Crystal	Space group	Case	experimental value	Functional	Remark	Result
tetragonal Ga3 La2 Pd1 Pt4	P-4m2, #115	-	-	r2SCAN	-	intraband plasma frequency 3.55 eV; √⟨v_F²⟩ 4.98 ×10⁵ m/s; bulk resistivity × electron mean free path 20.4 ×10⁻¹⁶ Ω m²; min. plasma freq. 3.00 eV; maximum plasma energy ħω_p 3.80 eV; ρ × λ (best axis) 17.4 ×10⁻¹⁶ Ω m²
hexagonal K3 Rb1 Sb2 Zn1	P6_3/mmc, #194	-	-	r2SCAN+rVV10	-	size of the Zn NMR quadrupolar coupling CQ 43.5 MHz; highest Zn NQR frequency 13.0 MHz; main component Vzz of the EFG tensor at Sb 9.81 ×10²¹ V/m²; Sb quadrupolar asymmetry parameter ηQ 0.00; size of the Sb NMR quadrupolar coupling CQ 129 MHz; highest Sb NQR frequency 38.6 MHz
monoclinic K2 Mo3 O10	C2/c, #15	-	-	revPBE	it relaxed far from the starting structure	calculated bandgap 3.5 eV
YAG (Y3Al5O12)	Ia-3d	Y migration by the vacancy mechanism, charge: 3, path: the easiest	-	HSE06 on a learned potential's paths	-	migration barrier Em 2.87 eV
Sr(RuxAs1−x)2O6 (x = 0.75)	P-31m, #162	random solid solution	-	r2SCAN	-	formation energy per atom -1.7 eV per atom
monoclinic In1 Sb1 Sc2 Te6	Cm, #8	-	-	r2SCAN+D3(BJ)	-	D_calc 5.788 g/cm³; average distance from each atom to its closest neighbor 2.891 Å; lattice constant a 20.69 Å; cell parameter along the b axis 4.156 Å; c lattice constant 7.363 Å; conventional-cell β 98.39 deg
Y6WS12	R-3	-0.8% biaxial strain in the (0001) plane	-	r2SCAN0	-	calculated bandgap 2.1 eV
ZnSc2S4	Fd-3m	Al on Zn's site, in the growth that favours it most	-	r2SCAN with HSE06 band edges	Its formation energy is below zero at every Fermi level, so either the crystal takes up this defect in bulk, or a competing phase that would limit it isn't listed	midgap formation energy -1.04 eV
rocksalt TiC	-	-	shear modulus 192.9 GPa (isotropic average), Young's modulus 448 GPa (bulk value), Poisson's ratio 0.19 (bulk value), C11 512 GPa (single crystal), C12 113 GPa (cubic, single crystal, 298 K)	vdW-DF-cx	-	isotropic shear modulus 189 GPa; Young's modulus of a randomly oriented polycrystal 457 GPa; isotropic Poisson's ratio 0.211; c11 555 GPa; c12 119 GPa; c13 119 GPa
rhombohedral Ga2 Mg1 Mn1 O6	R3, #146	-	-	r2SCAN+U	-	CBM effective mass 3.70 m0
orthorhombic Ga1 In2 Ti3	Cmmm, #65	-	-	r2SCAN	-	fractional change in magnetic moment per fractional change in volume 5.94; B 100 GPa
tetragonal Pb1 Te2	I4/mcm, #140	-	-	r2SCAN+rVV10	-	net spin moment 0.0 μB per atom
hexagonal Ga1 Sc3	P6_3/mmc, #194	(0001) surface plane, 9.8 Å slab	-	r2SCAN	-	surface formation energy 1.3 J/m^2
rhombohedral F6 Ti1 Zn1	R-3, #148	fluorine vacancy	-	r2SCAN with HSE06 band edges	-	ZPL position for hole capture by a center of charge 0 5.48 eV; Franck–Condon relaxation energy on hole trapping by the 0 charge state 0.66 eV; average phonon energy ⟨ħω⟩ for hole trapping at a defect of charge 0 70 meV; Huang–Rhys factor (lower bound) for hole capture in the 0 charge state 9.5; classical NMP hole-capture barrier (initial charge state 0) 8.77 eV; emission maximum assuming radiative hole capture by a center of charge 0 4.82 eV
BaBS3	P1	-	-	r2SCAN	-	volume 26 Å³/atom
monolayer ZrNCl on Rh(110)	-	-	-	r2SCAN+rVV10	-	unrelaxed W_sep 0.667 J/m^2; vertical separation dz at the interface 2.463 Å; contact work function 4.606 eV; VL shift on addition of the two-dimensional layer 0.079 eV
rhombohedral Mn4 Sn1 Te8	R-3m, #166	-	-	r2SCAN+rVV10	-	intraband plasma frequency 2.40 eV; √⟨v_F²⟩ 3.94 ×10⁵ m/s; bulk resistivity × electron mean free path 36.6 ×10⁻¹⁶ Ω m²; min. plasma freq. 2.09 eV; maximum plasma energy ħω_p 2.53 eV; ρ × λ (best axis) 32.7 ×10⁻¹⁶ Ω m²
tetragonal Ca1 Ga1 P1 Ru2	I4mm, #107	-	-	r2SCAN	-	reflectivity at 450 nm 43 %; reflectivity at 550 nm 47 %; reflectivity at 633 nm 44 %; reflectivity at 650 nm 44 %
rhombohedral Ir4 P4 S3 Te1	R3, #146	-	-	HSE06	-	calculated bandgap 2.0 eV
orthorhombic Ir1 Sr2 Zn1	Amm2, #38	-	-	r2SCAN	-	reflectivity at 450 nm 45 %; reflectivity at 550 nm 47 %; reflectivity at 633 nm 50 %; reflectivity at 650 nm 50 %
tetragonal Ag2 Al1 Ca5	I4/mcm, #140	-	-	r2SCAN	-	ratio of absorption cross-section to particle volume for a small sphere suspended in water at wavelengths of 400 to 700 nm 48 μm²/μm³; ratio of absorption cross-section to particle volume for a small sphere suspended in water at wavelengths of 700 to 1350 nm 5.0 μm²/μm³
BaPt4Zn	F-43m	-	-	rSCAN	-	calculated bandgap 0.0 eV
Ti6CP2	P-62m	-	-	r2SCAN	-	main component Vzz of the EFG tensor at C -1.38 ×10²¹ V/m²; C quadrupolar asymmetry parameter ηQ 0.00; main component Vzz of the EFG tensor at P 0.16 ×10²¹ V/m²; P quadrupolar asymmetry parameter ηQ 0.00
triclinic C7H6S5	P-1, #2	-	-	r2SCAN+rVV10 shifted to the HSE06 gap	-	calculated onset–gap separation (E_onset − E_gap) 0.13 eV; threshold energy for direct absorption of 10 per micrometer 2.27 eV; absorption coefficient at 589 nm from direct transitions 0.00 per μm; η_max of an ideal 0.5 μm thick solar cell (direct transitions only) 15.9 %